## Sc3TiRh4AsTe3 (I222)
r²SCAN+rVV10 results
mean atomic volume: 19 Å^3/atom

## Pnma Cr3C(010) on Pnma Ni2Si(101)
r²SCAN+rVV10 results
W$_{sep}$: 5.13 J/m^2
smallest cross-interface atomic separation: 2.25 angstrom
work function difference (Cr$_3$C minus Ni$_2$Si): -0.78 eV

## U$_2$O$_2$Te (I4/mmm), (0 0 1) surface, outermost layer a half layer of Te, subsurface U
r2SCAN meta-GGA results
scalar surface stress ½ Tr f (positive if tensile): 0.4 N/m

## Zn$_3$MnS$_4$ (P3m1)
r2SCAN meta-GGA results
V$_{zz}$(Mn): -0.56 ×10²¹ V/m²
EFG asymmetry (Mn): 0.88
abs(C$_Q$) for Mn: 4.49 MHz
highest Mn NQR frequency: 1.21 MHz

## Ag$_2$Al$_2$SeS$_3$ (C2)
r2SCAN meta-GGA results
remark: doubtful
direction-averaged hole mass m$_h$ (harmonic mean): 1.161 m_e

## Ba$_4$OI$_6$ (P6$_3$mc)
r²SCAN+rVV10 results
Ba root mean square displacement (1D RMSD) at 0 K: 0.043 angstrom
O root mean square displacement (1D RMSD) at 0 K: 0.065 angstrom
I root mean square displacement (1D RMSD) at 0 K: 0.048 angstrom

## Ca12Bi4N3S (Im-3m)
r²SCAN+rVV10 results
unscreened free-electron (Drude) plasma energy: 2.13 eV
lowest plasmon energy ħω_pl: 0.85 eV
width of the transparency window above the plasmon: 0.00 eV
solar absorptance at zero transmittance: 71 %
luminous transmittance T$_{lum}$ for a 10 nm thin film: 54 %
mean ε2 over 800–2500 nm (interband only, no Drude term): 2.8

## Ca$_2$PdZn$_7$ (P$\bar{4}$m2)
r2SCAN meta-GGA results
spectral width of the hyperbolic regime: 0.00 eV
mean ε2 over 800–2500 nm (interband only, no Drude term): 46

## Ti$_5$C$_4$O (C2/m)
r2SCAN meta-GGA results
imaginary part of the dielectric constant due to interband transitions at 0.5 eV: 23
imaginary part of the dielectric constant due to interband transitions at 0.75 eV: 10
imaginary part of the dielectric constant due to interband transitions at 1 eV: 12
imaginary part of the dielectric constant due to interband transitions at 1.25 eV: 11
imaginary part of the dielectric constant due to interband transitions at 1.5 eV: 9.6
imaginary part of the dielectric constant due to interband transitions at 2 eV: 9.6

## Gd2MgIrO6 (P21/c)
r2SCAN meta-GGA results
elastic stiffness constant C$_{46}$: -4.0 GPa

## CaCu$_2$Si (Cmcm)
r2SCAN meta-GGA results
minimum copper–silicon bond distance d$_{min}$: 2.34 angstrom
minimum calcium–silicon bond distance d$_{min}$: 2.96 angstrom

## InAlP (87.5% In)/InP, coherently strained to (001)-oriented InP
HSE06+SOC results
conduction band offset (InP relative to In$_{0.875}$Al$_{0.125}$P): -0.167 eV
valence band offset (In$_{0.875}$Al$_{0.125}$P relative to InP): -0.0215 eV
calculated energy gap of In$_{0.875}$Al$_{0.125}$P: 1.57 eV
calculated energy gap of InP: 1.38 eV

## Ta$_5$Si$_3$N (P6$_3$/mcm), vanadium at the tantalum position (17-fold site), V doping level: 10%
rev-vdW-DF2 results
density of electronic states g(E) within roughly 0.4 eV on either side of the Fermi level: 0.425 states/eV per atom

## KBiCu$_2$Cl$_6$ (R$\bar{3}$)
r²SCAN+rVV10 results
mean atomic volume: 27 Å^3/atom

## yttrium aluminium monoclinic (YAM), native yttrium interstitial
HSE06 hybrid DFT results
(3+/2+) thermodynamic transition level above the valence band edge: 4.98 eV
(3+/2+) thermodynamic transition level below the conduction band edge: 1.14 eV
(2+/1+) thermodynamic transition level above the valence band edge: 5.07 eV
(2+/1+) thermodynamic transition level below the conduction band edge: 1.06 eV
(1+/0) thermodynamic transition level above the valence band edge: 5.40 eV
(1+/0) thermodynamic transition level below the conduction band edge: 0.72 eV

## Mo$_2$CoAs$_3$ (Immm)
r²SCAN+rVV10 results
mean atomic volume: 15 Å^3/atom

## Zr3Pd4P4 (Pm)
r2SCAN meta-GGA results
imaginary part of the dielectric constant due to interband transitions at 3 eV: 15
imaginary part of the dielectric constant due to interband transitions at 5 eV: 8.4

## NaYSiO$_4$ (sodium yttrium orthosilicate) (Pnma)
r2SCAN meta-GGA results
powder d$_{eff}$: 0.00 pm/V
d$_{max}$ for E(2ω) ∥ E(ω): 0.00 pm/V

## SrLa$_3$Ru (Pm$\bar{3}$m)
r2SCAN meta-GGA results
calculated bandgap energy: 0.0 eV

## Sr2BN2F (Pnma), F vacancy
r²SCAN with HSE06 band edges results
spectral width of the emission at T = 300 K (h⁺ capture, initial q = 0): 0.55 eV

## TiMnFe$_2$ (P4/mmm)
r2SCAN meta-GGA results
per-atom electron population of the occupied Ti(3d) states: 3.0
E$_F$-referenced center of mass of the occupied Ti 3d partial DOS: -2.06 eV
per-atom electron population of the occupied Mn(3d) states: 5.7
E$_F$-referenced center of mass of the occupied Mn 3d partial DOS: -2.20 eV
per-atom electron population of the occupied Fe(3d) states: 6.8
E$_F$-referenced center of mass of the occupied Fe 3d partial DOS: -2.36 eV

## TbSF (P4/nmm), fluorine-site vacancy, in the growth limit that most favours this defect
r²SCAN with HSE06 band edges results
defect formation energy with E$_F$ halfway between the VBM and CBM: -0.29 eV

## BaCa$_6$O(AsO$_4$)$_4$ (R$\bar{3}$m)
HSE06 hybrid DFT results
clamped-ion dielectric permittivity ε(∞): 2.98
optical index n: 1.73
optical birefringence: 0.004
normal-incidence reflectivity from ε$_∞$: 0.071
electronic part of the polarisability (α$_{el}$): 37.3 Å³ per formula unit

## Ba2CeTaO6 (C2/m)
r²SCAN+U results
per-atom electron population of the occupied Ba(5p) states: 5.9
normalized first moment of the occupied Ba 5p projected density of states about the VBM: -13.75 eV
per-atom electron population of the occupied Ce(5d) states: 1.2
normalized first moment of the occupied Ce 5d projected density of states about the VBM: -5.16 eV
per-atom electron population of the occupied Ce(4f) states: 1.3
normalized first moment of the occupied Ce 4f projected density of states about the VBM: -0.50 eV